First-principles data

Crystal & Space group & Theory & Result \\
\hline
BiCu$_5$S$_4$ & Pmmn & DFT-HSE06 & theoretical electronic band gap 0.55 eV \\
TlScIn2Br6 & R-3 & r²SCAN+rVV10 & m$_h$* (ab plane) 2.9 m_0; c-axis hole mass m$_h$,c 12 m_0 \\
Tl2HfTe3O12 & R-3m & DFT-r2SCAN & E above hull 0.0 meV atom⁻¹; E$_{coh}$ 4.37 eV per atom; density ρ 7.11 g/cm3; formation enthalpy with spin-orbit coupling -1.481 eV per atom \\
Rb$_3$S$_3$Zr & C2/m & r²SCAN+rVV10 & n(Rb 4p) per atom summed over filled states 6.0; VBM-referenced center of mass of the occupied Rb 4p partial DOS -12.90 eV; n(Zr 4d) per atom summed over filled states 3.0; n(S 3p) per atom summed over filled states 5.0; VBM-referenced center of mass of the occupied S 3p partial DOS -3.82 eV \\